{"compound": "C54 titanium digermanide (TiGe2)", "space_group": "Fddd", "method": "r²SCAN", "C_V at 50 K [J/(mol K)]": 15.9, "C_V at 100 K [J/(mol K)]": 43.2, "C_V at 200 K [J/(mol K)]": 63.9, "C_V at 298 K [J/(mol K)]": 69.6, "C_V at 600 K [J/(mol K)]": 73.5, "C_V at 1000 K [J/(mol K)]": 74.4}
{"compound": "cesium silver antimony chloride double perovskite (Cs2AgSbCl6)", "method": "r2SCAN+rVV10", "C_V at 50 K [J/(mol K)]": 143, "C_V at 100 K [J/(mol K)]": 203, "C_V at 200 K [J/(mol K)]": 235, "C_V at 298 K [J/(mol K)]": 242, "C_V at 600 K [J/(mol K)]": 248, "C_V at 1000 K [J/(mol K)]": 249}
{"compound": "Pb3Bi2S6", "space_group": "C2/m", "method": "r2SCAN+rVV10", "C_V at 50 K [J/(mol K)]": 122, "C_V at 100 K [J/(mol K)]": 200, "C_V at 200 K [J/(mol K)]": 250, "C_V at 298 K [J/(mol K)]": 263, "C_V at 600 K [J/(mol K)]": 272, "C_V at 1000 K [J/(mol K)]": 273}
{"compound": "Gd6MoO12", "space_group": "R-3", "method": "r²SCAN", "C_V at 50 K [J/(mol K)]": 74, "C_V at 100 K [J/(mol K)]": 177, "C_V at 200 K [J/(mol K)]": 315, "C_V at 298 K [J/(mol K)]": 384, "C_V at 600 K [J/(mol K)]": 446, "C_V at 1000 K [J/(mol K)]": 464}
{"compound": "TaBe3", "space_group": "R-3m", "method": "r²SCAN", "C_V at 50 K [J/(mol K)]": 7.6, "C_V at 100 K [J/(mol K)]": 21.6, "C_V at 200 K [J/(mol K)]": 50.0, "C_V at 298 K [J/(mol K)]": 69.6, "C_V at 600 K [J/(mol K)]": 90.4, "C_V at 1000 K [J/(mol K)]": 96.4}
{"compound": "KCuO2", "space_group": "Cmcm", "method": "r²SCAN", "C_V at 50 K [J/(mol K)]": 18.8, "C_V at 100 K [J/(mol K)]": 41.6, "C_V at 200 K [J/(mol K)]": 65.6, "C_V at 298 K [J/(mol K)]": 78.8, "C_V at 600 K [J/(mol K)]": 93.2, "C_V at 1000 K [J/(mol K)]": 97.2}
{"compound": "lithium hexafluorotantalate (LiTaF6)", "space_group": "R-3", "method": "r²SCAN", "C_V at 50 K [J/(mol K)]": 40.0, "C_V at 100 K [J/(mol K)]": 84.8, "C_V at 200 K [J/(mol K)]": 136.8, "C_V at 298 K [J/(mol K)]": 162.4, "C_V at 600 K [J/(mol K)]": 188.0, "C_V at 1000 K [J/(mol K)]": 195.2}
{"compound": "barium manganese fluoride (BaMnF4)", "space_group": "Cmc21", "method": "r2SCAN+U", "C_V at 50 K [J/(mol K)]": 36.6, "C_V at 100 K [J/(mol K)]": 80.4, "C_V at 200 K [J/(mol K)]": 121.2, "C_V at 298 K [J/(mol K)]": 135.0, "C_V at 600 K [J/(mol K)]": 145.8, "C_V at 1000 K [J/(mol K)]": 148.2}
{"compound": "Ba2LaO3", "space_group": "Immm", "method": "r²SCAN", "C_V at 50 K [J/(mol K)]": 42.6, "C_V at 100 K [J/(mol K)]": 88.8, "C_V at 200 K [J/(mol K)]": 127.2, "C_V at 298 K [J/(mol K)]": 138.6, "C_V at 600 K [J/(mol K)]": 147.0, "C_V at 1000 K [J/(mol K)]": 148.8}
{"compound": "Cu2MgF6", "space_group": "Pnnm", "method": "r²SCAN", "C_V at 50 K [J/(mol K)]": 30.6, "C_V at 100 K [J/(mol K)]": 86.4, "C_V at 200 K [J/(mol K)]": 157.5, "C_V at 298 K [J/(mol K)]": 188.1, "C_V at 600 K [J/(mol K)]": 214.2, "C_V at 1000 K [J/(mol K)]": 220.5}
{"compound": "Ba2Cu(PO4)2", "space_group": "C2/m", "method": "r²SCAN", "C_V at 50 K [J/(mol K)]": 52, "C_V at 100 K [J/(mol K)]": 114, "C_V at 200 K [J/(mol K)]": 185, "C_V at 298 K [J/(mol K)]": 226, "C_V at 600 K [J/(mol K)]": 286, "C_V at 1000 K [J/(mol K)]": 309}
{"compound": "NASICON NZP (NaZr2(PO4)3)", "method": "r²SCAN", "C_V at 50 K [J/(mol K)]": 56, "C_V at 100 K [J/(mol K)]": 135, "C_V at 200 K [J/(mol K)]": 238, "C_V at 298 K [J/(mol K)]": 299, "C_V at 600 K [J/(mol K)]": 389, "C_V at 1000 K [J/(mol K)]": 425}
{"compound": "Rb2PbThSe4", "space_group": "P2/m", "method": "r2SCAN+rVV10", "C_V at 50 K [J/(mol K)]": 108.8, "C_V at 100 K [J/(mol K)]": 166.4, "C_V at 200 K [J/(mol K)]": 190.4, "C_V at 298 K [J/(mol K)]": 195.2, "C_V at 600 K [J/(mol K)]": 198.4, "C_V at 1000 K [J/(mol K)]": 199.2}
{"compound": "KCrSnS4", "space_group": "Pm", "method": "r²SCAN", "C_V at 50 K [J/(mol K)]": 36.4, "C_V at 100 K [J/(mol K)]": 89.6, "C_V at 200 K [J/(mol K)]": 142.1, "C_V at 298 K [J/(mol K)]": 158.2, "C_V at 600 K [J/(mol K)]": 170.1, "C_V at 1000 K [J/(mol K)]": 172.9}
{"compound": "Ti2FePtSb2", "space_group": "I-42d", "method": "r²SCAN", "C_V at 50 K [J/(mol K)]": 31.8, "C_V at 100 K [J/(mol K)]": 83.4, "C_V at 200 K [J/(mol K)]": 126.0, "C_V at 298 K [J/(mol K)]": 138.0, "C_V at 600 K [J/(mol K)]": 146.4, "C_V at 1000 K [J/(mol K)]": 148.8}
{"compound": "Fe2P-type Pd2Ge", "method": "r²SCAN", "C_V at 50 K [J/(mol K)]": 28.5, "C_V at 100 K [J/(mol K)]": 53.4, "C_V at 200 K [J/(mol K)]": 68.1, "C_V at 298 K [J/(mol K)]": 71.7, "C_V at 600 K [J/(mol K)]": 74.1, "C_V at 1000 K [J/(mol K)]": 74.4}